cubic germanium monotelluride; PET-MAD-S 1.6 (machine-learned potential) (remark: doubtful: it includes the strain energy of another functional's geometry); energy per atom referenced to the R3m structure 27.50 meV atom⁻¹